DFT results

HSE06+D3 gives SiI<sub>3</sub> [Pnma] a net moment of 0.0 μB/atom. r2SCAN+rVV10 gives Ag2MgSiS4 [Pc] a net moment of 0.0 μB/atom. r²SCAN predicts that MnTe<sub>5</sub> [Cmmm] (remark: not the ground state) has a net moment of 0.7 μB/atom. r2SCAN+rVV10 gives Cu<sub>3</sub>Pb<sub>2</sub>Cl<sub>8</sub> [C2/m] a net moment of 0.1 μB/atom. r²SCAN predicts that In<sub>2</sub>RhEu [Cmcm] has a net moment of 1.7 μB/atom. r²SCAN predicts that Zn<sub>2</sub>AgMn [P4/mmm] has a net moment of 0.0 μB/atom. BEEF-vdW predicts that VTi<sub>3</sub>S<sub>3</sub>Se<sub>5</sub> [P3m1] (ε_[1-100] = +1.5%, uniaxial) has a net moment of 0.1 μB/atom. r2SCAN+U gives CaCrO<sub>5</sub>As [C2/c] a net moment of 0.0 μB/atom. r²SCAN gives TiCr<sub>2</sub>ZnN<sub>2</sub> [P6<sub>3</sub>/mmc] a net moment of 0.0 μB/atom. rVV10 gives Au<sub>3</sub>Cr [Pm-3m] a net moment of 1.1 μB/atom. r²SCAN predicts that Au<sub>6</sub>Pd<sub>2</sub>V [C2/m] has a net moment of 0.0 μB/atom. optB86b-vdW gives Ta2Mn3Al [P4/mmm] (-1.2% biaxial strain in the (110) plane) a net moment of 0.3 μB/atom. MS-PBEl predicts that Co<sub>2</sub>WRu [Pmm2] (superlattice with 1/1 periodicity) has a net moment of 0.1 μB/atom. r2SCAN+rVV10 gives U<sub>2</sub>CrTl<sub>3</sub>S<sub>6</sub> [C2/m] a net moment of 0.8 μB/atom. r2SCAN+U gives Mn2Pd3O8 [C2/m] a net moment of 0.0 μB/atom. r²SCAN predicts that Sc2ZrCo9 [R-3m] has a net moment of 1.0 μB/atom. r²SCAN gives Hf4MnIr2 [R-3m] a net moment of 0.0 μB/atom. r2SCAN+rVV10 predicts that PbCaTe<sub>2</sub> [P4/mmm] has a net moment of 0.0 μB/atom. r²SCAN predicts that MnCo<sub>5</sub>S<sub>8</sub> [F-43m] has a net moment of 0.1 μB/atom. r²SCAN gives Be<sub>2</sub>NaBC<sub>2</sub> [Pnma] a net moment of 0.0 μB/atom. SCAN+rVV10 gives GaMnO<sub>3</sub> [P6<sub>3</sub>/mmc] a net moment of 0.8 μB/atom. r2SCAN+rVV10 gives AlTiAs<sub>2</sub> [P3m1] (remark: the magnetic order is undecided) a net moment of 0.0 μB/atom. r²SCAN predicts that Ga<sub>2</sub>Pu [P6/mmm] has a net moment of 1.9 μB/atom. r2SCAN+U gives TcMo<sub>2</sub>BaO<sub>9</sub> [P-3m1] a net moment of 0.0 μB/atom.